Computed values

Within r²SCAN, La₆Co₂Cu in Immm is found to have a density of states at the Fermi energy of 0.79 per eV per atom.
Within r²SCAN, Sc₆Pd₅Si in Cmmm is found to have a density of states at the Fermi energy of 0.60 per eV per atom.